Calculated properties

With r2SCAN+rVV10, we obtain for Ba4GeSiS8 (space group Pmc21, orthorhombic) a unit cell volume of 738.6 Å³ and a number of formula units Z of 2. With MEAM (force field), we obtain for L12 Ti3Al (space group Pm-3m) a unit cell volume of 67.95 Å³ and a number of atoms in the cell of 4. Calculations on SrHfPdAs2 (space group I-4m2, tetragonal) with HISS yield a unit cell volume (10 atoms) of 229.6 Å³. Calculations on ZnFeGaO4 (space group Imma, orthorhombic) with r²SCAN yield a unit cell volume of 295.4 Å³, a number of formula units Z of 4 and a volume per atom of 10.55 Å³.